formula	symmetry	theory	result
ordered CdSe$_{0.5}$Te$_{0.5}$	R3m	PBEsol	cell volume (hexagonal axes, 12 atoms) 373.9 Å³
InGa$_5$P$_5$Sb	P3m1	r2SCAN	volume of the conventional unit cell 269.9 Å³; number of atoms in the cell 12
nickel monosilicide	Fm$\bar{3}$m	r2SCAN	volume of the conventional unit cell 104.1 Å³; number of atoms in the cell 8
Cu$_3$InGa$_2$Te$_6$	Cm	HSE06	unit cell volume (Z = 2) 688.9 Å³
ZrFe$_4$Zn	F$\bar{4}$3m	r2SCAN	unit cell volume (24 atoms) 330.2 Å³; volume per atom 13.76 Å³
MnNi$_6$Ga	P$\bar{6}$m2	PBEsol	unit cell volume 87.16 Å³; number of atoms in the cell 8; volume per atom 10.89 Å³
Lu$_5$Au$_2$Te$_2$	Cmce	r²SCAN+rVV10	volume of the conventional unit cell 901.4 Å³; number of atoms in the cell 36
La3RuGa2Zn3	P-62m	r2SCAN	cell volume 197.7 Å³; number of formula units Z 1
TaNb3Ru2	Cmmm	r2SCAN	unit-cell volume 197.0 Å³; number of formula units Z 2
SrPd2As2	P4/nmm	MACE-MPA-0 (machine-learned potential)	unit cell volume (10 atoms) 203.9 Å³; volume per atom 20.39 Å³
Ta$_2$CN	Cmc2$_1$	PBEsol	unit-cell volume 174.9 Å³; number of formula units Z 4; volume per atom 10.93 Å³
calcite-type lutetium borate	-	PBEsol	volume of the conventional unit cell (hexagonal axes, Z = 6) 337.2 Å³
CuBiTe$_3$	Cmc2$_1$	r2SCAN	unit cell volume 647.5 Å³; number of atoms in the cell 20
CsCoS$_2$	C2/m	r²SCAN+rVV10	cell volume 436.6 Å³; number of formula units Z 4; volume per atom 27.29 Å³
copper(I) dicyanamide	Cmcm	PET-MAD-S 1.6+D3(BJ) (machine-learned potential)	unit cell volume 316.0 Å³; number of atoms in the cell 24; volume per atom 13.16 Å³
TaV$_3$Co$_4$Ge$_4$	P$\bar{1}$	r2SCAN	cell volume (Z = 2) 309.5 Å³
GaTiO$_3$	Pm$\bar{3}$m	r2SCAN	unit cell volume 56.54 Å³; number of formula units Z 1; volume per atom 11.31 Å³
In$_5$AlN$_4$As$_2$	P3m1	r2SCAN	cell volume 219.8 Å³; number of formula units Z 1
α-Zr	P63/mmc	PBEsol	unit cell volume (2 atoms) 44.97 Å³
Nb$_3$VAu$_2$	P1	r²SCAN+rVV10	unit cell volume 100.3 Å³; number of formula units Z 1
Hf$_2$Ag	I4/mmm	r2SCAN	unit cell volume 122.7 Å³; number of formula units Z 2; volume per atom 20.45 Å³
InCuNiSn	Pmm2	PBEsol	cell volume (Z = 2) 135.4 Å³
MgAgSn$_2$	P4/mmm	r2SCAN	volume of the conventional unit cell (4 atoms) 89.88 Å³
cadmium sulphide	P6$_3$/mmc	HSE06+D3	unit cell volume 93.16 Å³; number of atoms in the cell 4; volume per atom 23.29 Å³
Rb$_2$WTlF$_6$	Fm$\bar{3}$m	PET-MAD-S 1.6 (machine-learned potential)	volume of the unit cell (Z = 4) 800.5 Å³; volume per atom 20.01 Å³
ScIn$_3$AlN$_5$	R3m	HSE06	unit cell volume (hexagonal axes, 30 atoms) 426.9 Å³; volume per atom 14.23 Å³
GaBSb2	P-4m2	PBEsol	unit cell volume 90.97 Å³; number of formula units Z 1
ordered Ga$_{0.2}$Al$_{0.8}$N	Imm2	LDA	unit cell volume (20 atoms) 210.7 Å³
Cd2STe	P3m1	SCAN	cell volume 119.2 Å³; number of atoms in the cell 4
Cd$_2$Zn$_3$S$_4$Se	Imm2	r²SCAN+rVV10	cell volume 441.5 Å³; number of formula units Z 2
GeIrSe	P2$_1$/c	r2SCAN	cell volume V (Z = 4) 217.6 Å³; volume per atom 18.13 Å³
gadolinium pyrogermanate	P4$_1$2$_1$2	r2SCAN	volume of the unit cell (44 atoms) 595.3 Å³